When S₄Sc₃ (space group No. 65) is calculated with r²SCAN+rVV10, the unit cell volume is 275.8 Å³ and the number of atoms in the cell is 14. When Ba₂CdO₆W (space group No. 87) is calculated with MS-PBEl, the cell volume is 300.4 Å³ and the number of atoms in the cell is 20. When Ga₃Pd₂ (space group No. 164) is calculated with SG4, the unit-cell volume (Z = 1) is 80.12 Å³ and the volume per atom is 16.02 Å³. When HfRu₂Sc₂ (space group No. 65) is calculated with r2SCAN, the cell volume V is 195.5 Å³ and the number of atoms in the cell is 10.